{"formula": "PbCd5Te2S4", "sg": "P1", "xc": "PET-OMAD-S (machine-learned potential)", "unit cell volume [Å³]": 347.1, "number of formula units Z": 1}
{"formula": "CsHNaP", "sg": "P3m1, trigonal", "xc": "SG4", "unit cell volume (Z = 1) [Å³]": 105.6, "volume per atom [Å³]": 26.41}
{"formula": "Nb2ReS3Se3", "sg": "P3m1, trigonal", "xc": "r²SCAN+D3(BJ)", "unit cell volume (9 atoms) [Å³]": 178.7, "volume per atom [Å³]": 19.86}
{"formula": "Al3F13K2Rb2", "sg": "P2/m, monoclinic", "xc": "r²SCAN+rVV10", "unit cell volume [Å³]": 280.2, "number of formula units Z": 1}
{"formula": "Al2GaSb3", "sg": "Cm, monoclinic", "xc": "PET-OMAD-S (machine-learned potential)", "volume of the conventional unit cell [Å³]": 694.3, "number of atoms in the cell": 24, "volume per atom [Å³]": 28.93}
{"formula": "Al4AsP3", "sg": "Amm2, orthorhombic", "xc": "GFN1-xTB (tight binding)", "cell volume [Å³]": 342.8, "number of formula units Z": 2, "volume per atom [Å³]": 21.42}
{"formula": "AlBN2Ti4", "sg": "P63/mmc, hexagonal", "xc": "r²SCAN", "conventional cell volume [Å³]": 189.3, "number of formula units Z": 2}
{"formula": "C18H18O2", "sg": "P-1, triclinic", "xc": "r²SCAN+rVV10", "unit cell volume (Z = 1) [Å³]": 326.8}
{"formula": "cubic AlF6K2Li", "xc": "r²SCAN", "volume of the conventional unit cell [Å³]": 477.6, "number of atoms in the cell": 40}
{"formula": "α-Zr", "sg": "P63/mmc", "xc": "PBE0", "unit cell volume [Å³]": 47.10, "number of atoms in the cell": 2}
{"formula": "CrFe2I6", "sg": "C2/m, monoclinic", "xc": "r²SCAN+rVV10", "unit cell volume [Å³]": 573.6, "number of atoms in the cell": 18}
{"formula": "NbTiGe", "sg": "I4/mmm", "xc": "HSE06", "cell volume V [Å³]": 194.4, "number of atoms in the cell": 12}
{"formula": "MgSc4Zr", "sg": "C2/m, monoclinic", "xc": "r²SCAN", "unit-cell volume (Z = 2) [Å³]": 291.2, "volume per atom [Å³]": 24.27}
{"formula": "GeSi7", "sg": "I-42m, tetragonal", "xc": "PET-MAD-S 1.6 (machine-learned potential)", "volume of the conventional unit cell [Å³]": 327.4, "number of formula units Z": 2}
{"formula": "Na2PO8F", "sg": "P3", "xc": "SevenNet-0 (machine-learned potential)", "remark": "doubtful", "unit cell volume (12 atoms) [Å³]": 226.8, "volume per atom [Å³]": 18.90}
{"formula": "Cd2SSe", "sg": "P4/mmm, tetragonal", "xc": "PBEsol", "volume of the unit cell [Å³]": 84.34, "number of formula units Z": 1}
{"formula": "LuSeCl", "sg": "Pmmn", "xc": "r²SCAN+rVV10", "volume of the unit cell (6 atoms) [Å³]": 161.8}
{"formula": "P2Se6Sn2", "sg": "P21/c, monoclinic", "xc": "RPBE", "remark": "it relaxed far from the starting structure", "volume of the unit cell [Å³]": 927.2, "number of formula units Z": 2}
{"formula": "CV3", "sg": "Cmcm, orthorhombic", "xc": "r²SCAN", "unit cell volume [Å³]": 171.6, "number of atoms in the cell": 16}
{"formula": "trigonal Te", "xc": "PET-OMat-S+D3(BJ) (machine-learned potential)", "cell volume [Å³]": 98.20, "number of atoms in the cell": 3}
{"formula": "B2LuO6Sc", "sg": "R-3c, rhombohedral", "xc": "PBE", "conventional cell volume (hexagonal axes, 60 atoms) [Å³]": 657.0, "volume per atom [Å³]": 10.95}
{"formula": "H2SnSr3", "sg": "Cmcm, orthorhombic", "xc": "r²SCANh", "volume of the conventional unit cell [Å³]": 650.4, "number of formula units Z": 4}
{"formula": "Fr2CsAgF6", "sg": "Fm-3m", "xc": "PET-MAD-S 1.6 (machine-learned potential)", "volume of the conventional unit cell (Z = 4) [Å³]": 884.9, "volume per atom [Å³]": 22.12}
{"formula": "La2O7Si2", "sg": "C2/m, monoclinic", "xc": "r²SCAN", "unit cell volume (Z = 2) [Å³]": 323.4}